Computed values

Task: estimate the DFT-r2SCAN result for the 121Sb Mössbauer spectrum of Ni12AgSb3 in P4/mmm.
Answer: mean isomer shift δ with respect to InSb 2.94 mm/s

Task: estimate the r²SCAN with spin–orbit coupling result for KBa2PaO5 in Immm.
Answer: energy separation of the spin-split valence bands 0.00 meV, valence-band spin-splitting constant 0.00 eV Å, spin-splitting energy ΔE (CB) 0.00 meV and spin-splitting parameter α of the conduction band 0.00 eV Å

Task: estimate the r²SCAN with spin–orbit coupling result for p-type carriers in PaOBr3 (protactinium oxytribromide) in C2/m.
Answer: Seebeck coefficient at 600 K and a carrier concentration of 1e+18 cm⁻³ 706 μV/K, Seebeck coefficient at 600 K and a carrier concentration of 1e+19 cm⁻³ 507 μV/K, Seebeck coefficient at 600 K and a carrier concentration of 1e+20 cm⁻³ 310 μV/K and Seebeck coefficient at 600 K and a carrier concentration of 1e+21 cm⁻³ 127 μV/K

Q: What does r²SCAN+rVV10 give for β-TeO2 in Pbca?
A: The lattice vibrational free energy at 50 K is 64 meV atom⁻¹, the lattice vibrational free energy at 100 K is 62 meV atom⁻¹, the lattice vibrational free energy at 200 K is 50 meV atom⁻¹, the lattice vibrational free energy at 298 K is 31 meV atom⁻¹, the lattice vibrational free energy at 600 K is -65 meV atom⁻¹ and the lattice vibrational free energy at 1000 K is -247 meV atom⁻¹.